Crystal & Space group & System & Functional & Average isomer shift relative to Ir metal [mm/s] \\
\hline
hexagonal magnesium iridium phosphide (MgIr6P4) & P-6m2 & Ir-193 Mossbauer data & r2SCAN meta-GGA & -1.17 \\
V2MnFeIr2Al2 & P-4m2 & 193Ir Mössbauer spectrum & r2SCAN meta-GGA & 1.18 \\
tetragonal La-Ir-Au-Sn compound La2Ir4AuSn3 & P-4m2 & Ir-193 Mossbauer data & r2SCAN meta-GGA & -0.23 \\
cubic Fe-Ir-Al compound Fe3Ir4Al8 & Pm-3m & Ir-193 Mossbauer data & r2SCAN meta-GGA & 0.65 \\
orthorhombic chromium iridium silicide (Cr5Ir6Si) & Immm & Ir-193 Mossbauer data & r2SCAN meta-GGA & 0.66 \\
monoclinic Cr-Rh-Ir compound CrRh3Ir2 & P21/m & Ir-193 Mossbauer data & r2SCAN meta-GGA & 0.81 \\
orthorhombic Mn-Ir-Ga compound MnIr3Ga2 & Cmmm & Ir-193 Mossbauer data & r2SCAN meta-GGA & -0.88 \\